Simulation summary

r2SCAN run on MnRh3 [Cmmm] finished: total spin moment = 0.00 μB per formula unit
LDA run on MnSe [P63/mmc] (remark: not the ground state) finished: total spin moment = 2.97 μB per formula unit
r²SCAN+rVV10 run on Rh8Co [I4/mmm] (remark: not the ground state; doubtful) finished: total spin moment = 2.51 μB per formula unit
r2SCAN run on Dy3ScS6 [Ia-3] (remark: 4f moments left out) finished: total spin moment = 0.00 μB per formula unit
PBEsol run on Cr5GeB2 [I4/mcm] finished: total spin moment = 0.00 μB per formula unit
r2SCAN run on CaNpTiO6 [P-31c] finished: total spin moment = 1.00 μB per formula unit
MS2 run on Sr7Nb2O12 [R-3] finished: total spin moment = 0.00 μB per formula unit
r2SCAN run on NaPBr6 [R3] finished: total spin moment = 0.00 μB per formula unit
r²SCAN+rVV10 run on CaZnSe2 [P3m1] finished: total spin moment = 0.00 μB per formula unit
LDA run on TiMnAu6 [C2/m] finished: total spin moment = 4.29 μB per formula unit
HSE06+D3 run on SbSI [Pnma] finished: total spin moment = 0.00 μB per formula unit
r2SCAN run on ZnInON [Pmc21] finished: total spin moment = 0.00 μB per formula unit
r2SCAN run on La3PuBr12 [P-6] (remark: another spin order may be lower) finished: total spin moment = 5.00 μB per formula unit
r2SCAN run on Y2Zn3 [Cmcm] (remark: the magnetic order is undecided) finished: total spin moment = 0.42 μB per formula unit
r²SCAN+rVV10 run on double perovskite Cs2CuInBr6 finished: total spin moment = 0.00 μB per formula unit
r²SCAN+rVV10 run on MgRhBi [Pnma] finished: total spin moment = 0.00 μB per formula unit
r2SCAN run on Nb3CN2 [P63/mcm] finished: total spin moment = 0.00 μB per formula unit
r²SCAN+U run on TTB-type K2CeNb5O15 finished: total spin moment = 1.00 μB per formula unit
r2SCAN run on Hf2Ni3 [I4/mmm] finished: total spin moment = 0.00 μB per formula unit
MS1 run on HoAsO4 [I41/amd] (remark: other calculations of this phase find no net moment) finished: total spin moment = 4.00 μB per formula unit
r2SCAN run on pyrochlore Y2Ti2O7 [Fd-3m] finished: total spin moment = 0.00 μB per formula unit
PBEsol run on MnAs [P63/mmc] finished: total spin moment = 2.44 μB per formula unit
PBE run on CoMoTeO6 [P21212] finished: total spin moment = 0.00 μB per formula unit
HSE03 run on TaTi2MoCN3 [P3m1] (remark: another spin order may be lower) finished: total spin moment = 1.67 μB per formula unit